| crystal | space group | functional | remark | result |
|---|---|---|---|---|
| Li6Fe2Zn5 | I-43m | DFT-PBE | - | unit cell volume 759.7 Å³; number of formula units Z 4; volume per atom 14.61 Å³ |
| NaRhS$_{2}$ | R$\bar{3}$m | DFT-r2SCAN | - | unit cell volume (hexagonal axes) 211.7 Å³; number of atoms in the cell 12 |
| Ba$_{2}$MoZnN | P4/mmm | DFT-r2SCAN | doubtful | unit cell volume 137.2 Å³; number of atoms in the cell 5 |
| LiZn | Pm$\bar{3}$m | DFT-PBEsol | doubtful | unit cell volume (2 atoms) 28.21 Å³ |
| LiCu$_{2}$Al | Fm$\bar{3}$m | r2SCAN+rVV10 | - | unit cell volume (Z = 4) 196.3 Å³; volume per atom 12.27 Å³ |
| WVN | P2/m | r2SCAN+SOC | - | unit cell volume 66.90 Å³; number of atoms in the cell 6 |
| β-Ge$_{3}$N$_{4}$ | P6$_{3}$/m | DFT-r2SCAN | - | unit cell volume (Z = 2) 172.6 Å³; volume per atom 12.33 Å³ |
| Ag$_{9}$Au | P4/mmm | DFT-HSE06 | - | unit cell volume 177.3 Å³; number of atoms in the cell 10; volume per atom 17.73 Å³ |
| V$_{4}$MnFe$_{2}$ | I4/mmm | DFT-r2SCAN | - | unit cell volume (Z = 2) 176.0 Å³ |
| TiNiAgAl | F-43m | DFT-PBEsol | - | unit cell volume (Z = 4) 225.5 Å³ |
| CaPd$_{3}$P | P4/nmm | DFT-r2SCAN | - | unit cell volume (10 atoms) 176.1 Å³; volume per atom 17.61 Å³ |
| chalcopyrite MgSnSb$_{2}$ | - | DFT-PBEsol | - | unit cell volume (Z = 4) 549.6 Å³ |